Calculated properties

Q: What does r2SCAN give for the (100) surface of TiNiGe2 (space group Pmn21) (9.8 Å film)?
A: The near-Fermi-level density of states (DOS, window half-width ≈ 0.2 eV) is 0.497 states/eV per atom.